Computed values

formula & space group & case & theory & remark & result \\
\hline
α-quartz silicon(IV) oxide & P3$_2$21, #154 & Mg–C complex (Mg$_{Si}$–C$_{O}$) & PBE0 & - & pairing energy (positive = bound) for C$_{O}^{×}$ + Mg$_{Si}$′ → (C$_{O}$-Mg$_{Si}$)′ 1.99 eV; pairing energy (positive = bound) for C$_{O}^{×}$ + Mg$_{Si}$′′ → (C$_{O}$-Mg$_{Si}$)′′ -0.59 eV \\
monoclinic hafnium(IV) oxide & - & Y–Y complex (Y$_{Hf}$–Y$_{Hf}$) & HSE06 & the host may rearrange around Y_Hf–Y_Hf(+1); the host may rearrange around Y_Hf(+1) & pairing energy (positive = bound) for Y$_{Hf}^{×}$ + Y$_{Hf}^{•}$ → (Y$_{Hf}$-Y$_{Hf}$)$^{•}$ 0.43 eV \\
cubic calcium difluoride & - & F–vacancy complex (F$_{i}$–Va$_{Ca}$) & HSE06 & the host may rearrange around v_Ca(0) & pairing energy (positive = bound) for neutral defects 1.06 eV \\
monoclinic zirconium(IV) oxide & - & O–Hf complex (O$_{i}$–Hf$_{Zr}$) & HSE06 & - & pairing energy (positive = bound) for Fermi level at the host's own trapped hole's level 0.00 eV; pairing energy (positive = bound) for Fermi energy at mid-gap 0.00 eV; pairing energy (positive = bound) for Fermi energy at the conduction band edge 0.00 eV; pairing energy (positive = bound) for neutral defects -0.04 eV \\
β-Si3N4 & P63/m & P on Si's site next to interstitial O & HSE06 & the host may rearrange around P_Si–O_i(-3); the host may rearrange around O_i(-2) & pairing energy (positive = bound) for P$_{Si}$′ + O$_{i}$′′ → (P$_{Si}$-O$_{i}$)′′′ 0.16 eV \\
wurtzite gallium mononitride & P6$_3$mc, #186 & Ca–B complex (Ca$_{Ga}$–B$_{Ga}$) & HSE06 & - & pairing energy (positive = bound) for B$_{Ga}^{•}$ + Ca$_{Ga}^{×}$ → (B$_{Ga}$-Ca$_{Ga}$)$^{•}$ 0.93 eV; pairing energy (positive = bound) for B$_{Ga}^{×}$ + Ca$_{Ga}^{×}$ → (B$_{Ga}$-Ca$_{Ga}$)$^{×}$ 0.93 eV; pairing energy (positive = bound) for B$_{Ga}^{×}$ + Ca$_{Ga}$′ → (B$_{Ga}$-Ca$_{Ga}$)′ 0.38 eV \\
diamond cubic elemental silicon & Fd$\bar{3}$m, #227 & O–Sn complex (O$_{i}$–Sn$_{Si}$) & HSE06 & - & pairing energy (positive = bound) for Fermi energy at the valence band edge -0.13 eV; pairing energy (positive = bound) for Fermi energy at mid-gap -0.13 eV; pairing energy (positive = bound) for Fermi energy at the conduction band edge -0.13 eV; pairing energy (positive = bound) for neutral defects -0.13 eV \\
β-gallium sesquioxide & - & Mg–Be complex (Mg$_{Ga}$–Be$_{Ga}$) & r2SCAN & the host may rearrange around Be_Ga–Mg_Ga(+1) & pairing energy (positive = bound) for Be$_{Ga}^{•}$ + Mg$_{Ga}^{×}$ → (Be$_{Ga}$-Mg$_{Ga}$)$^{•}$ 0.19 eV \\
4H-carborundum & - & N–C complex (N$_{i}$–C$_{Si}$) & r2SCAN & C_Si–N_i(+1) can rearrange into a lower defect; the host may rearrange around C_Si–N_i(+1); C_Si–N_i can rearrange into a lower defect; N_i can rearrange into a lower defect & pairing energy (positive = bound) for C$_{Si}^{×}$ + N$_{i}^{•}$ → (C$_{Si}$-N$_{i}$)$^{•}$ 2.42 eV \\